crystal  method  result
Pm-3m CoAl(111) on R-3c Al2O3(0001)  r2SCAN+rVV10  shortest distance across 1.80 Å; interface dipole 1.57 eV
R3m NiS(10-11) on a P6_3/mmc Ti3Al(10-10) substrate  r2SCAN+rVV10  shortest distance across 2.29 Å
Fm-3m Ag(110) on Cmcm CaPtO3(010), fit 3  r2SCAN+rVV10  shortest distance across 2.16 Å; interface dipole -3.12 eV
P4_12_12 SiO2(101) on a C2/c Ta2O5(100) substrate  r2SCAN+rVV10  shortest distance across 1.64 Å
Pnma NiSi(001) on Pm-3m SrTiO3(100)  r2SCAN+rVV10  shortest distance across 1.70 Å; interface dipole 0.40 eV
Fm-3m Pt(100) on 6H SiC(10-10)  r2SCAN+rVV10  shortest distance across 2.05 Å; interface dipole 0.450 eV
Pm-3m Ni3Ge(100) on P4/nmm PrOCl(001)  r2SCAN+rVV10  shortest distance across 2.27 Å; interface dipole 0.73 eV
I4/mmm In(101) on a F-43m BP(111)A substrate, coincidence cell 3  r2SCAN+rVV10  shortest distance across 2.32 Å; interface dipole -1.91 eV
Fm-3m Ac(111) on a R-3m KNdTe2(0001) substrate  r2SCAN+rVV10  shortest distance across 3.61 Å; interface dipole 1.97 eV
Fm-3m Pt(100) on an I-42d CdSiAs2(110) substrate  r2SCAN+rVV10  shortest distance across 2.30 Å; interface dipole 1.58 eV
I4/mcm Ta5Si3(101) on a Pna2_1 ZnGeN2(010) substrate  r2SCAN+rVV10  shortest distance across 2.04 Å; interface dipole -0.38 eV
Pm-3m ScF3(100) on a Fd-3m ZnGa2O4(100) substrate  r2SCAN+rVV10  shortest distance across 1.84 Å; interface dipole 0.575 eV
I4/mcm SrS2(112) on Cmc21 SrBi2Ta2O9(100)  r2SCAN+rVV10  shortest distance across 2.38 Å; interface dipole -1.35 eV
P-43m Cu3TaTe4(100) on a Fm-3m KH(100) substrate  r2SCAN+rVV10  shortest distance across 1.56 Å
Fm-3m ScAs(100) on P4/nmm WO3(001)  r2SCAN+rVV10  shortest distance across 2.06 Å; interface dipole -2.17 eV
P2_1/m TaSe3(001) on a P-4m2 CdZnTe2(112) [zincblende (110)] substrate  r2SCAN+rVV10  shortest distance across 2.55 Å; interface dipole 0.87 eV
I4/mcm Fe2B(211) on Fd-3m Si(110)  r2SCAN+rVV10  shortest distance across 2.08 Å; interface dipole -0.16 eV
P4_12_12 Ti5Si4(001) on a P4/nmm LaOF(001) substrate  r2SCAN+rVV10  shortest distance across 1.95 Å; interface dipole 0.288 eV
R-3c LaAlO3(01-12) on a F-43m GaP(100) substrate, coincidence cell 2  r2SCAN+rVV10  shortest distance across 1.84 Å
Pm-3m ScRh3(100) on P-4m2 AlInAs2(001) [zincblende (100)]  r2SCAN+rVV10  shortest distance across 2.35 Å; interface dipole 1.03 eV
P4_12_12 Ti5Si4(001) on a Fm-3m BaSe(100) substrate  r2SCAN+rVV10  shortest distance across 2.52 Å; interface dipole 1.00 eV
I41/amd Mo2N(001) on Fm-3m PbS(100)  r2SCAN+rVV10  shortest distance across 2.54 Å
I4/mmm MoSi2(110) on Cmc21 Bi2SiO5(100)  r2SCAN+rVV10  shortest distance across 1.69 Å; interface dipole -0.25 eV
P63/mmc Hf2S(0001) on Fm-3m GeTe(100)  r2SCAN+rVV10  shortest distance across 2.74 Å; interface dipole 0.20 eV
Cmcm ZrSi2(021) on a P-3m1 Mg3Sb2(10-11) substrate  r2SCAN+rVV10  shortest distance across 2.53 Å; interface dipole 1.33 eV
C2/m NbAs2(20-1) on a R3m MoS2(0001) substrate, coincidence cell 2  r2SCAN+rVV10  shortest distance across 3.07 Å; interface dipole -0.0664 eV
P6_3/mcm Y5Si3(0001) on a R-3m KNdS2(0001) substrate  r2SCAN+rVV10  shortest distance across 2.74 Å; interface dipole 2.64 eV
Fd-3m NdMg2(100) on F-43m AlP(100)  r2SCAN+rVV10  shortest distance across 2.53 Å; interface dipole -2.23 eV
Fd-3m YIr2(110) on F-43m InP(110)  r2SCAN+rVV10  shortest distance across 2.31 Å; interface dipole 0.117 eV
Fd-3m C(110) on a F-43m InP(110) substrate  r2SCAN+rVV10  shortest distance across 1.88 Å
P4_2/mnm Ti2N(110) on a Pmc2_1 AlGaN2(100) [wurtzite (11-20)] substrate  r2SCAN+rVV10  shortest distance across 1.96 Å; interface dipole -0.805 eV
Fm-3m Pt(111) on a P-3m1 CaMg2Bi2(0001) substrate  r2SCAN+rVV10  shortest distance across 2.53 Å; interface dipole 2.47 eV